Formula; Symmetry; Theory; r2SCAN Boltzmann-transport lattice thermal conductivity κ_l along the best-conducting direction at 300 K [W/m·K]
Ba3Hf2O7; I4/mmm, No. 139; r²SCAN+rVV10; 5.21